Simulation summary

cubic Cs₄PaU₃S₁₂ in Im-3m
functional: r2SCAN+rVV10
cesium electric field gradient (Vzz): 0.33 ×10²¹ V/m²
Cs-site field-gradient asymmetry parameter: 0.00
Cs quadrupolar coupling constant CQ (absolute value): 0.028 MHz
highest Cs NQR frequency: 0.006 MHz
protactinium electric field gradient (Vzz): 0.00 ×10²¹ V/m²

tetragonal Zr₂RhAu in P4/mmm
functional: PET-MAD-S 1.6 (machine-learned potential)
remark: doubtful: it relaxed to a cell whose proportions differ from the given one's by over 8%
lowest zone-centre optic mode frequency (negative when imaginary): 12.90 cm^-1

BaSeS3 in P21/m
functional: r2SCAN+rVV10 shifted to the HSE06 gap
principal refractive index at 589 nm (axis inclined 5° to c): 2.26
n (λ = 589 nm, E nearly ⊥ bc): 2.62
RI at 589 nm (along b): 2.95

Ho4RhCd in F-43m
functional: DFT (r2SCAN)
remark: metallic, and in good metals electrons carry most of the heat
Pugh ratio (K/G): 2.20
longitudinal wave speed cL: 3.29 km/s
transverse acoustic velocity: 1.75 km/s
average elastic wave velocity vm: 1.95 km/s
θD: 198 K
minimum lattice thermal conductivity κ_min: 0.44 W/mK

MgSnGe2O6 in C2/c
functional: r2SCAN with spin–orbit coupling
magnitude of the valence-band spin splitting: 0.00 meV
linear-in-k valence-band spin-splitting parameter: 0.00 eV Å
spin splitting of the conduction band: 0.00 meV
k-linear conduction-band spin-splitting coefficient: 0.00 eV Å

hexagonal Ta₅S₈ in P6₃/mmc
functional: DFT (r2SCAN)
density of states at the Fermi level: 0.35 per eV per atom

Sc4MgIn5 in P4/mmm
functional: DFT (r2SCAN)
density of states at the Fermi level: 0.60 per eV per atom

tetragonal Zr₂Rh₂AsP in P-4m2
functional: DFT (LDA)
mean atomic volume: 17.5 Å3/atom

orthorhombic Sr₃PtBi₂ in Pnma
functional: r2SCAN+rVV10
N(EF) including spin-orbit coupling: 0.04 per eV per atom

ZnGeAs₂(101)/CdSiAs₂(101) heterojunction, fit 2
functional: r2SCAN+rVV10
remark: not checked against measurements
hole barrier from ZnGeAs₂ into CdSiAs₂: 0.30 eV
electron barrier from CdSiAs₂ into ZnGeAs₂: -0.22 eV

tetragonal CsBa₂GeO₄F in I4/mcm
functional: hybrid DFT (HSE06)
computed direct band gap: 6.01 eV

monoclinic C₁₃H₁₀O₄S₂ in P2₁/m
functional: r2SCAN+rVV10
me* at 5° from c: 1.8 m_0
conduction-band effective mass 5° off the bc-plane normal: 2.8 m_0
b-axis electron effective mass: 9.4 m_0

Cs2PaPu2Se6 in C2/m
functional: r2SCAN+rVV10
me* (DOS): 11 m_0
electron effective density of states (Nc) at 300 K: 9.1e+20 cm⁻³
CB1–CB2 separation within the CBM spin channel: 0.00 eV
hole density-of-states effective mass: 14 m_0
valence band effective density of states Nv at 300 K: 1.3e+21 cm⁻³
VB1–VB2 splitting in the spin channel of the VBM: 0.66 eV

monoclinic Cs₄B₂S₅ in Cm
functional: r2SCAN+rVV10
E_hull: 59 meV per atom
cohesive energy Ec: 3.96 eV/atom
theoretical density: 3.21 g cm⁻³

Ta3CoN in P-1
functional: DFT (r2SCAN)
C24: 1.3 GPa
C25: -5.0 GPa
C26: -16.0 GPa
C34: -9.7 GPa
C35: -7.3 GPa
C36: 0.0 GPa

tetragonal FeCoNi₂ in I4/mmm
functional: DFT-PBEsol
remark: without LO-TO splitting
highest Γ-point phonon frequency: 289 cm^-1